First-principles data

We ran r2SCAN+rVV10 on germanium-selenium-sulfur glass (45 at.% Ge, 29 at.% Se and 26 at.% S) (remark: a learned potential made the glass) and found that its mass density ρm is 4.114 g/cc, its Young modulus is 28.0 GPa, its average coordination number Z is 2.89, its avg. bond length is 2.401 angstrom and its formation energy per atom (E_form) is -0.178 eV/atom. When Ta2MoOs in Fm-3m, No. 225 is calculated with r2SCAN, the mass per unit volume is 16.61 g/cc, the energy relative to competing phases is -85 meV/atom, the E_coh per atom is 7.82 eV/atom and the density of states at the Fermi level is 0.25 per eV per atom. We ran r2SCAN on Cs3AlTe3 in P21/c and found that its mass per unit volume is 4.12 g/cc, its energy relative to competing phases is -67 meV/atom and its E_coh per atom is 2.96 eV/atom. When amorphous Ta82Al18 oxide is calculated with r2SCAN+rVV10 (remark: a learned potential made the glass), the dens. is 7.01 g/cc. We ran r2SCAN on Mn2TiTe4 in C2/m, No. 12 and found that its mass per unit volume is 6.08 g/cc, its energy relative to competing phases is 68 meV/atom, its E_coh per atom is 3.52 eV/atom and its density of states at the Fermi level is 0.35 per eV per atom. We ran r2SCAN on Ba2CaMoO6 in Fm-3m and found that its mass per unit volume is 5.70 g/cc, its energy relative to competing phases is -46 meV/atom and its E_coh per atom is 5.83 eV/atom. We ran vdW-DF3-opt2 on PbAuO2 in P-1, No. 2 and found that its mass per unit volume is 10.51 g/cc and its energy relative to competing phases is 51 meV/atom. We ran r2SCAN+rVV10 on Zn21.6In16.5Sn5.2O56.7 glass (remark: a learned potential made the glass) and found that its mass density ρm is 6.244 g/cc, its Young modulus is 107 GPa, its average cation coordination number is 4.94, its avg. bond length is 2.070 angstrom and its formation energy per atom (E_form) is -1.67 eV/atom. When Sr2HfS3 in P63/mmc, No. 194 is calculated with r2SCAN+rVV10, the mass per unit volume is 5.55 g/cc, the energy relative to competing phases is 227 meV/atom and the E_coh per atom is 5.31 eV/atom. When Tl3BiTe in P4/nmm, No. 129 is calculated with r2SCAN, the mass per unit volume is 9.44 g/cc, the energy relative to competing phases is 67 meV/atom, the E_coh per atom is 2.32 eV/atom and the density of states at the Fermi level is 0.48 per eV per atom. We ran r2SCAN on Ca3RhBi3 in P-3m1, No. 164 and found that its mass per unit volume is 6.82 g/cc, its energy relative to competing phases is 73 meV/atom, its E_coh per atom is 3.41 eV/atom and its density of states at the Fermi level is 0.20 per eV per atom. We ran r2SCAN on Tb3Ga8 in C2/m, No. 12 and found that its mass per unit volume is 7.86 g/cc, its energy relative to competing phases is 15 meV/atom and its density of states at the Fermi level is 0.24 per eV per atom.